First-principles data

According to r2SCAN, α-zinc metaphosphate has a unit cell volume of 409.0 Å³ and a number of atoms in the cell of 36. According to r2SCAN, UAu2 (space group Cmmm) has a unit cell volume of 124.3 Å³ and a number of atoms in the cell of 6. According to Stillinger-Weber (force field), ZnHgTe2 (zinc mercury telluride) (space group P-4m2, No. 115) has a unit cell volume of 123.7 Å³ and a number of formula units Z of 1. According to r2SCAN, UB6O12 (space group R-3, No. 148) has a unit cell volume (hexagonal axes) of 958.2 Å³ and a number of formula units Z of 3. According to r2SCAN, bismuth oxytelluride (space group I4/mmm, No. 139) has a unit cell volume (Z = 2) of 203.8 Å³ and a volume per atom of 20.38 Å³. According to PBEsol, intermetallic SrZn (space group R-3m, No. 166) has a unit cell volume (hexagonal axes, 12 atoms) of 394.7 Å³. According to PBE, SnGe2Si5 (space group R3m, No. 160) has a unit cell volume (hexagonal axes) of 550.9 Å³ and a number of formula units Z of 3. At the SevenNet-0 (machine-learned potential) level, Ca2AgCuAs2 (calcium silver copper arsenide) (space group P-6m2, No. 187) shows a unit cell volume (Z = 1) of 129.1 Å³. At the PBE level, NpB2 (space group P6/mmm) shows a unit cell volume of 32.73 Å³ and a number of atoms in the cell of 3. According to SevenNet-0 (machine-learned potential), Rh3Ru5 (space group P2/m) has a unit cell volume of 112.3 Å³, a number of formula units Z of 1 and a volume per atom of 14.04 Å³. At the MACE-MPA-0 (machine-learned potential) level, HfTiO4 (space group C2/m) shows a unit cell volume (24 atoms) of 315.2 Å³ and a volume per atom of 13.13 Å³. At the r²SCAN+rVV10 level, Ru6MoSi6 (ruthenium molybdenum silicide) (space group P6/mmm, No. 191) shows a unit cell volume (Z = 1) of 181.3 Å³ and a volume per atom of 13.95 Å³.